Simulation summary

- AlCaAsO (P63mc, #186): GGA-PBEsol elastic stiffness constant C13 40.92 GPa, elastic stiffness constant C33 108.5 GPa, elastic stiffness constant C44 41.50 GPa, Poisson's ratio (Hill) 0.250, longitudinal wave velocity of the polycrystalline aggregate 5.997 km/s, S-wave velocity of the polycrystalline material 3.461 km/s
- TePI (P3m1, #156): rVV10 elastic stiffness constant C13 16.19 GPa, elastic stiffness constant C33 36.93 GPa, elastic stiffness constant C44 13.87 GPa, Poisson's ratio (Hill) 0.259
- CaY2P (R-3m): GGA-PBEsol elastic stiffness constant C13 19.02 GPa, elastic stiffness constant C33 71.35 GPa, elastic stiffness constant C44 11.11 GPa, orientationally averaged unscreened plasma frequency 2.394 eV, Drude plasma frequency for light polarized in the basal plane 2.615 eV, bare c-axis plasma frequency ω_p,c 1.874 eV
- ZnPdMgSr (R3m, #160): GGA-PBEsol elastic stiffness constant C13 18.24 GPa, elastic stiffness constant C33 57.47 GPa, elastic stiffness constant C44 13.94 GPa, orientationally averaged unscreened plasma frequency 5.359 eV, Drude plasma frequency for light polarized in the basal plane 5.971 eV, bare c-axis plasma frequency ω_p,c 3.853 eV
- ZrAl2Ga (I4/mmm): r²SCAN elastic stiffness constant C13 43.91 GPa, elastic stiffness constant C33 216.0 GPa, elastic stiffness constant C44 90.80 GPa, Poisson's ratio (Hill) 0.190, longitudinal wave velocity of the polycrystalline aggregate 6.648 km/s, S-wave velocity of the polycrystalline material 4.111 km/s
- CsRbLi2S2 (P4mm): GGA-PBEsol elastic stiffness constant C13 15.63 GPa, elastic stiffness constant C33 28.99 GPa, elastic stiffness constant C44 12.42 GPa, Poisson's ratio (Hill) 0.235, longitudinal wave velocity of the polycrystalline aggregate 3.556 km/s, S-wave velocity of the polycrystalline material 2.092 km/s
- LiNa2P (P63/mmc, #194): GGA-PBEsol elastic stiffness constant C13 12.21 GPa, elastic stiffness constant C33 57.21 GPa, elastic stiffness constant C44 19.75 GPa, Poisson's ratio (Hill) 0.200, longitudinal wave velocity of the polycrystalline aggregate 5.885 km/s, S-wave velocity of the polycrystalline material 3.605 km/s
- CuPd2V (P4/mmm, #123): GGA-PBEsol elastic stiffness constant C13 161.3 GPa, elastic stiffness constant C33 265.1 GPa, elastic stiffness constant C44 108.9 GPa, Poisson's ratio (Hill) 0.325, longitudinal wave velocity of the polycrystalline aggregate 5.472 km/s, S-wave velocity of the polycrystalline material 2.784 km/s
- AsSeCl (P63mc, #186): rVV10 elastic stiffness constant C13 16.33 GPa, elastic stiffness constant C33 39.53 GPa, elastic stiffness constant C44 12.06 GPa, Poisson's ratio (Hill) 0.270
- BaRbSbCl6 (P312, #149): LDA (remark: doubtful: it relaxed to a cell whose proportions differ from the given one's by over 8%) elastic stiffness constant C13 14.58 GPa, elastic stiffness constant C33 16.08 GPa, elastic stiffness constant C44 4.57 GPa, Poisson's ratio (Hill) 0.389, longitudinal wave velocity of the polycrystalline aggregate 2.810 km/s, S-wave velocity of the polycrystalline material 1.198 km/s
- ZrCdSeO6 (P312, #149): LDA+U elastic stiffness constant C13 75.57 GPa, elastic stiffness constant C33 146.3 GPa, elastic stiffness constant C44 29.93 GPa, Poisson's ratio (Hill) 0.350, longitudinal wave velocity of the polycrystalline aggregate 5.761 km/s, S-wave velocity of the polycrystalline material 2.766 km/s
- TlPbI3 (thallium lead iodide) (R-3, #148): HISS elastic stiffness constant C13 12.15 GPa, elastic stiffness constant C33 16.72 GPa, elastic stiffness constant C44 4.79 GPa, Poisson's ratio (Hill) 0.398, longitudinal wave velocity of the polycrystalline aggregate 1.794 km/s, S-wave velocity of the polycrystalline material 0.738 km/s
- MgGeN2 (magnesium germanium nitride) (R-3m, #166): r²SCAN elastic stiffness constant C13 53.04 GPa, elastic stiffness constant C33 465.9 GPa, elastic stiffness constant C44 139.1 GPa, Poisson's ratio (Hill) 0.191, longitudinal wave velocity of the polycrystalline aggregate 8.784 km/s, S-wave velocity of the polycrystalline material 5.427 km/s
- CaBa2Te3 (P-3m1, #164): vdW-DF-cx elastic stiffness constant C13 25.73 GPa, elastic stiffness constant C33 51.45 GPa, elastic stiffness constant C44 29.05 GPa, Poisson's ratio (Hill) 0.253, longitudinal wave velocity of the polycrystalline aggregate 3.463 km/s, S-wave velocity of the polycrystalline material 1.993 km/s
- V3Ru2Fe2 (R-3m): GGA-PBEsol elastic stiffness constant C13 127.3 GPa, elastic stiffness constant C33 311.8 GPa, elastic stiffness constant C44 75.24 GPa, largest local magnetic moment (spin contribution) 1.589 μB, Poisson's ratio (Hill) 0.312, longitudinal wave velocity of the polycrystalline aggregate 6.041 km/s
- AlZr2Sc (P4/mmm, #123): BEEF-vdW elastic stiffness constant C13 68.55 GPa, elastic stiffness constant C33 115.2 GPa, elastic stiffness constant C44 56.36 GPa, Poisson's ratio (Hill) 0.308, longitudinal wave velocity of the polycrystalline aggregate 5.252 km/s, S-wave velocity of the polycrystalline material 2.767 km/s
- Al3PAsSb (P3m1): r²SCAN elastic stiffness constant C13 35.70 GPa, elastic stiffness constant C33 147.2 GPa, elastic stiffness constant C44 36.22 GPa, Poisson's ratio (Hill) 0.255, estimated Vickers hardness (empirical correlation) 6.280 GPa, longitudinal wave velocity of the polycrystalline aggregate 5.977 km/s
- AlGaNiAg (P4mm, #99): GGA-PBEsol elastic stiffness constant C13 116.5 GPa, elastic stiffness constant C33 127.2 GPa, elastic stiffness constant C44 39.65 GPa, orientationally averaged unscreened plasma frequency 6.903 eV, Drude plasma frequency for light polarized in the basal plane 6.834 eV, bare c-axis plasma frequency ω_p,c 7.039 eV
- Sc2Zn (I4/mmm): GGA-PBEsol elastic stiffness constant C13 55.84 GPa, elastic stiffness constant C33 96.29 GPa, elastic stiffness constant C44 62.08 GPa, orientationally averaged unscreened plasma frequency 2.675 eV, Drude plasma frequency for light polarized in the basal plane 2.542 eV, bare c-axis plasma frequency ω_p,c 2.925 eV
- Ag3Gd3Si2Ge (P-62m, #189): r²SCAN elastic stiffness constant C13 65.97 GPa, elastic stiffness constant C33 154.4 GPa, elastic stiffness constant C44 66.79 GPa, highest Γ-point phonon frequency of the simulation cell 277.9 cm⁻¹, largest local magnetic moment (spin contribution) 7.092 μB, ΔE_mix vs. P-62m GdAgSi and P-62m GdAgGe 1.326 meV per atom
- AuAgSc (I4mm, #107): BEEF-vdW elastic stiffness constant C13 63.92 GPa, elastic stiffness constant C33 162.0 GPa, elastic stiffness constant C44 48.17 GPa, Poisson's ratio (Hill) 0.313
- PbMgP2 (I-42d, #122): LDA elastic stiffness constant C13 47.65 GPa, elastic stiffness constant C33 77.98 GPa, elastic stiffness constant C44 32.97 GPa, Poisson's ratio (Hill) 0.322, longitudinal wave velocity of the polycrystalline aggregate 4.279 km/s, S-wave velocity of the polycrystalline material 2.195 km/s
- CsKH2 (R3m): HSE06 elastic stiffness constant C13 3.53 GPa, elastic stiffness constant C33 30.91 GPa, elastic stiffness constant C44 6.01 GPa, Poisson's ratio (Hill) 0.234, longitudinal wave velocity of the polycrystalline aggregate 2.855 km/s, S-wave velocity of the polycrystalline material 1.683 km/s
- BiPd2Te (P-6m2, #187): GGA-PBEsol elastic stiffness constant C13 85.90 GPa, elastic stiffness constant C33 165.3 GPa, elastic stiffness constant C44 33.42 GPa, Poisson's ratio (Hill) 0.390, longitudinal wave velocity of the polycrystalline aggregate 3.714 km/s, S-wave velocity of the polycrystalline material 1.577 km/s